Computed values

r2SCAN+rVV10 with HSE06 band edges predicts that a S vacancy (VS) in tetragonal AlPS$_{4}$ (space group P$\bar{4}$2c, No. 112) has an unpaired electron number in the q = +1 state of 1, an unpaired electron number in the q = 0 state of 0.00 and an unpaired electron number in the q = -2 state of 0.00.

r2SCAN with HSE06 band edges predicts that N replacing O (NO) in trigonal silver indium gallium oxide Ag$_{2}$InGaO$_{4}$ (space group P$\bar{3}$m1, No. 164) (site 2d, (x, y, z) = (1/3, 2/3, 0.42), μ$_{i}$ set by the compound's decomposition phases) (remark: further charges may be stable) has a midgap formation energy of 4.81 eV.

DFT-r2SCAN gives Rh5PdGa6 (space group Immm) a free-carrier plasma energy without interband screening of 4.82 eV, an unscreened plasma energy (minimum over polarisation directions) of 4.59 eV, a lowest volume plasmon energy E$_{p}$ of 19.41 eV, a total solar absorptance of an opaque surface of 44 %, a fraction of daylight transmitted by a 10-nm-thick film of 33 % and a hyperbolic spectral bandwidth Δ(ħω) of 0.00 eV.

DFT-r2SCAN gives monoclinic Co$_{2}$Rh$_{2}$Pt intermetallic (space group C2/m, No. 12) a magnitude of m$_{s}$(Co) with SOC of 2.21 μB, a magnitude of m$_{s}$(Rh) with SOC of 0.79 μB, a magnitude of m$_{s}$(Pt) with SOC of 0.35 μB and a total spin moment M$_{spin}$ with spin–orbit coupling (SOC) of 6.03 μB per formula unit.

r2SCAN with HSE06 band edges predicts that a Zn-on-Rh antisite (ZnRh) in monoclinic zinc rhodium fluoride ZnRhF$_{5}$ (space group C2/c, No. 15) (at the defect's most favorable μ limit) (remark: further charges may be stable) has an energy of formation for net charge 0 with the electron chemical potential at the VBM of -0.06 eV and an energy of formation for net charge -1 with the electron chemical potential at the VBM of 1.05 eV.

DFT-HSE06 predicts that a statistically disordered mixed crystal of Pb$_{0.867}$Ge$_{0.133}$Se (space group Fm$\bar{3}$m, No. 225) has a calculated band gap E$_{g}$ of 0.86 eV.

DFT-r2SCAN gives tetragonal GeTe$_{2}$ (space group I$\bar{4}$2d, No. 122) a temperature derivative of the conduction band minimum energy at 300 K without thermal expansion of -0.13 meV/K, a zero-point renormalization of the conduction band minimum at fixed lattice parameters of -23 meV and a CB edge energy shift ΔE$_{c}$ at 300 K excluding lattice expansion of -50 meV.

r2SCAN+rVV10 predicts that cubic rubidium lead cadmium bromide Rb$_{2}$PbCdBr$_{6}$ (space group Fm$\bar{3}$m, No. 225) has a distance between the nearest cadmium and bromine atoms of 2.73 angstrom, a distance between the nearest lead and bromine atoms of 2.93 angstrom and a distance between the nearest rubidium and bromine atoms of 4.00 angstrom.

DFT-r2SCAN predicts that rhombohedral CoPt$_{3}$ intermetallic (space group R$\bar{3}$m, No. 166) has an elastic modulus c$_{11}$ of 439 GPa, an elastic modulus c$_{12}$ of 180 GPa, an elastic modulus c$_{13}$ of 165 GPa, an elastic modulus c$_{33}$ of 357 GPa, an elastic modulus c$_{44}$ of 55.1 GPa and an elastic modulus c$_{14}$ of 14.8 GPa.

DFT-HSE06 predicts that a H interstitial (H$_\text{i}$) in trigonal CsO$_{8}$P$_{2}$Sb (space group P$\bar{3}$, No. 147) has a transition level (+/-) above E$_{v}$ of 3.08 eV and a transition level (+/-) below E$_{c}$ of 2.16 eV.

DFT-r2SCAN gives orthorhombic Hf<sub>2</sub>MgCaO<sub>6</sub> (space group Imm2) a lowest Γ-point phonon frequency excluding acoustic modes (imaginary reported as negative) of 88.39 1/cm, a relative permittivity ε$_{r}$ (electronic contribution, averaged over directions) of 4.038 and a mean long-wavelength refractive index of 2.010.

DFT-r2SCAN gives orthorhombic VW$_{6}$Cr intermetallic (space group Cmmm, No. 65) an elastic modulus c$_{11}$ of 523 GPa, an elastic modulus c$_{12}$ of 189 GPa, an elastic modulus c$_{13}$ of 189 GPa, an elastic modulus c$_{22}$ of 481 GPa, an elastic modulus c$_{23}$ of 220 GPa and an elastic modulus c$_{33}$ of 483 GPa.

DFT-r2SCAN gives a dilute Si impurity in hexagonal HfMn$_{6}$Sn$_{6}$ intermetallic (space group P6/mmm, No. 191) (remark: it replaces Sn; with a chemical potential of 0.0 eV for the replaced atom) a solution enthalpy referenced to the pure solute element of -0.44 eV.

r2SCAN with HSE06 band edges gives N replacing O (NO) in monoclinic O$_{8}$P$_{2}$SnSr (space group C2/c, No. 15) (8f site at (0.16, 0.46, 0.4), most favorable growth conditions for the defect) an energy of formation for net charge +1 with the electron chemical potential at the VBM of 2.30 eV, an energy of formation for net charge 0 with the electron chemical potential at the VBM of 2.80 eV and an energy of formation for net charge -1 with the electron chemical potential at the VBM of 5.53 eV.

r2SCAN+rVV10 gives triclinic C$_{12}$H$_{17}$Cl$_{3}$N$_{2}$Pd (space group P$\bar{1}$, No. 2) a hull distance of 196 meV/atom, an E$_{coh}$ of 4.45 eV per atom and a ρ$_{calc}$ of 1.85 g/cm3.

DFT-r2SCAN predicts that trigonal LaScRh$_{2}$Ga$_{2}$ intermetallic (space group P$\bar{3}$m1, No. 164) has a density of states at the Fermi level of 0.76 per eV per atom.

DFT-HSE06 gives monoclinic lithium strontium cerium telluride LiSr$_{2}$CeTe$_{4}$ (space group P2/m, No. 10) a calculated smallest direct band-gap energy E$_{g}$,dir of 1.63 eV.

DFT-r2SCAN gives 193Ir Mössbauer spectroscopy of tetragonal MnIrPdAl intermetallic (space group I$\bar{4}$m2, No. 119) an Ir isomer shift relative to Ir metal of 0.02 mm/s.

DFT-r2SCAN predicts that monoclinic strontium zinc nitride Sr$_{2}$ZnN$_{2}$ (space group C2/m, No. 12) has a ρ$_{calc}$ of 4.672 g/cm3, an average nearest-neighbor distance of 2.153 angstrom, a lattice parameter a of 11.71 angstrom, a length of lattice vector b of 5.273 angstrom, a cell parameter along the c axis of 7.645 angstrom and an angle between the a and c axes of the conventional cell of 126.0 degrees.

DFT-r2SCAN gives rhombohedral yttrium magnesium palladium oxide Y$_{2}$MgPdO$_{6}$ (space group R$\bar{3}$, No. 148) a mean atoms-in-molecules (AIM) charge on Y of 2.24 e, a mean atoms-in-molecules (AIM) charge on Mg of 1.75 e, a mean atoms-in-molecules (AIM) charge on Pd of 1.48 e and a mean atoms-in-molecules (AIM) charge on O of -1.29 e.

r2SCAN+U predicts that triclinic rubidium cobalt neptunium oxide Rb$_{2}$CoNp$_{3}$O$_{12}$ (space group P1, No. 1) has a number of 5f electrons per neptunium atom in filled states of 3.6, a band center ε_5f − E$_{VBM}$ of occupied Np states of -1.71 eV, a number of 2p electrons per oxygen atom in filled states of 4.5 and a band center ε_2p − E$_{VBM}$ of occupied O states of -2.34 eV.

HSE06 with spin–orbit coupling gives conduction electrons in monoclinic AlH$_{2}$Na$_{3}$O$_{9}$P$_{2}$ (space group C2/m, No. 12) a thermopower at 300 K for a doping level of 1e+18 cm⁻³ of -410 uV/K, a thermopower at 300 K for a doping level of 1e+19 cm⁻³ of -218 uV/K and a thermopower at 300 K for a doping level of 1e+20 cm⁻³ of -71 uV/K.

DFT-HSE06 predicts that triclinic silver calcium aluminum telluride AgCaAlTe$_{3}$ (space group P1, No. 1) has a calculated band gap E$_{g}$ of 1.92 eV.

DFT-r2SCAN predicts that monoclinic O$_{4}$Se$_{3}$Sr$_{4}$ (space group Pm, No. 6) has a Fröhlich α (electrons) of 2.61, an e⁻ polaron binding energy of 89 meV, an e⁻ polaron eff. mass of 0.97 m_0, a hole Fröhlich parameter α$_{h}$ of 4.21, a polaron binding energy for holes of 148 meV and a mean longitudinal optical phonon energy of 33 meV.

DFT-r2SCAN predicts that orthorhombic PuRhPdAu intermetallic (space group Pmmm, No. 47) has a ħω_p of 2.20 eV, a root-mean-square Fermi velocity of 2.74 ×10⁵ m/s, a bulk resistivity × electron mean free path of 33.2 ×10⁻¹⁶ Ω m², a lowest free-carrier plasma energy of 1.96 eV, a maximum plasma frequency of 2.34 eV and a ρλ along the most favorable axis of 27.1 ×10⁻¹⁶ Ω m².

DFT-r2SCAN predicts that a neutral Cr vacancy (VCr) in hexagonal lanthanum chromium germanide LaCrGe$_{3}$ (space group P6$_{3}$/mmc, No. 194) (Cr-rich regime) has a ΔE$_{f}$ without atomic relaxation of 1.00 eV and a total magnetic moment change ΔM of 2.8 μB.

DFT-r2SCAN predicts that rhombohedral CaCu$_{6}$Ga$_{12}$ intermetallic (space group R$\bar{3}$m, No. 166) has a number of 3d electrons per copper atom in filled states of 9.7, a copper 3d band centre (filled states only, Fermi level at zero) of -3.93 eV, a number of 4s electrons per gallium atom in filled states of 1.2, a gallium 4s band centre (filled states only, Fermi level at zero) of -6.46 eV, a number of 4p electrons per gallium atom in filled states of 2.3 and a gallium 4p band centre (filled states only, Fermi level at zero) of -4.07 eV.

r2SCAN+U+rVV10 predicts that triclinic cesium lithium iron chloride CsLiFe$_{2}$Cl$_{6}$ (space group P1, No. 1) has a T$_{MFA}$ of 23 K, a Weiss temperature θ$_{W}$ of -24 K, a bandwidth of the spin-wave dispersion of 3.0 meV and a spin-wave velocity v$_{sw}$ (maximum) of 1.4 km/s.

MACE-MPA-0 (machine-learned potential) gives trigonal nickel palladium indium antimonide NiPd$_{3}$InSb (space group P3m1, No. 156) a lowest Γ-point phonon frequency excluding acoustic modes (imaginary reported as negative) of 39.44 1/cm.

HSE06 with spin–orbit coupling gives conduction electrons in hafnium zirconium oxide HfZrO$_{4}$ (space group P4/nbm, No. 125) a thermopower at 300 K for a doping level of 1e+18 cm⁻³ of -468 uV/K, a thermopower at 300 K for a doping level of 1e+19 cm⁻³ of -274 uV/K, a thermopower at 300 K for a doping level of 1e+20 cm⁻³ of -106 uV/K and a thermopower at 300 K for a doping level of 1e+21 cm⁻³ of -26 uV/K.

r2SCAN+rVV10 gives monoclinic IInS (space group P2$_{1}$/c, No. 14) a V$_{zz}$(In) of -8.97 ×10²¹ V/m², an asymmetry parameter of the electric field gradient at In of 0.76, an abs(C$_{Q}$) for In of 167 MHz, a max. NQR freq. (In) of 26.5 MHz, a V$_{zz}$(S) of -8.11 ×10²¹ V/m² and an asymmetry parameter of the electric field gradient at S of 0.52.

DFT-r2SCAN predicts that rhombohedral cerium rhenium boride Ce$_{8}$Re$_{13}$B$_{12}$ (space group R$\bar{3}$m, No. 166) has a bulk modulus of 224 GPa.